Within Boltzmann equation in PET-MAD, on a structure that the potential relaxed and DFT didn't, Hf2ZrN4 [R-3m, No. 166] (temperature: 300) is found to have a MLIP-BTE ⟨κ_lat⟩ at 300 K of 5.03 W m⁻¹ K⁻¹, a maximum directional lattice thermal conductivity κ_lat at T = 300 K (BTE with MLIP force constants) of 5.37 W m⁻¹ K⁻¹, a MLIP-BTE phonon thermal conductivity at 300 K, minimised over all directions of 4.33 W m⁻¹ K⁻¹, an anisotropy factor κ_lat(max)/κ_lat(min) at T = 300 K from the BTE with MLIP force constants of 1.24, an average lattice thermal conductivity without isotope scattering at 300 K from the Boltzmann transport equation with a machine-learned interatomic potential of 5.04 W m⁻¹ K⁻¹ and an average phonon broadening relative to mode frequency at 300 K from the BTE with a machine-learning force field of 4.41 %.
Within r2SCAN with HSE06 band edges, a N dopant on a S site in spinel AgIn5S8 (site 16e at 0.38 0.38 0.38) is found to have a number of unpaired electrons in the +3 charge state of 2, a number of unpaired electrons in the +2 charge state of 1, a number of unpaired electrons in the +1 charge state of 0.00 and a number of unpaired electrons in the -1 charge state of 0.00.